r2SCAN run on LaAgOS (Pcca) finished: hole eff. mass (a direction) = 0.64 mₑ, c-axis hole effective mass = 1.0 mₑ, hole eff. mass (b direction) = 2.4 mₑ
r2SCAN run on NdPtAl (Pnma) finished: B0 = 109 GPa
r2SCAN with HSE06 band edges run on TiFeRuSi (F4̄3m), point defect Ge(Si), under the most favorable growth conditions for the defect finished: midgap formation energy = 0.35 eV
r2SCAN run on Na2TlW2Mo2O12 (P-4m2) finished: B0 = 218 GPa